First-principles data

tetragonal ordered Mg0.2Cd0.8S (space group I-4m2) | r²SCAN | lowest optical phonon at the zone centre (negative if imaginary) 43.02 cm⁻¹ | mean linear thermal expansion coefficient at 300 K 3.581 10⁻⁶/K | mean Grüneisen parameter at 300 K 0.428 | heat capacity at constant pressure at 300 K 45.86 J/(mol K) | entropy at 298.15 K 69.46 J/(mol K)
hexagonal Rh6 Sb4 Sr1 (space group P-6m2) | r²SCAN | energy above hull 0.0 meV/atom | cohesive energy 4.66 eV/atom | states at Fermi level 0.53 per eV per atom | unenhanced Sommerfeld coefficient 13.8 mJ/(mol K²) | density 9.76 g/cm³ | formation energy with spin-orbit coupling -0.595 eV/atom
melt-quenched amorphous S50Te26Ge24 | r²SCAN+rVV10 (remark: a learned potential made the glass) | vibrational entropy at 300 K 4.35 k_B per atom | zero-point energy 35.9 meV/atom
ZrSn3O8 (space group P2/c) | r²SCAN, quasi-harmonic to first order, at constant pressure, with the electrons' part, if any | heat capacity at constant pressure at 300 K by r2SCAN 226 J/(mol K)